First-principles data

| Formula | Space group | Method | Result |
|---|---|---|---|
| intermetallic Nb2RhZn | Pmmm, orthorhombic | r2SCAN | Nb–Nb nearest-neighbor distance 2.69 Å; Rh–Zn nearest-neighbor distance 2.74 Å |
| Sr2Ni4GeSi | P-3m1 | r2SCAN | Ni–Si nearest-neighbor distance 2.36 Å; Ni–Ge nearest-neighbor distance 2.37 Å; Sr–Ni nearest-neighbor distance 2.94 Å |